Formula  Space group  System  Method  Remark  Result
Y5Ge3/AlN(0001) interface  -  -  r²SCAN with HSE06 band edges  this method failed its lab check  electron Schottky barrier 1.76 eV; hole Schottky barrier 3.85 eV
AgNp4O12  P-1  -  DFT-r2SCAN  -  magnetic polarization J 0.042 T
Ge3 Ni5  No. 65  -  DFT-r2SCAN  -  real part of the dielectric function at 633 nm -2.5; ε2 at 633 nm 17
monoclinic tungsten trioxide  No. 14  (001) surface  DFT-r2SCAN  -  E_vac − E_VBM 8.1 eV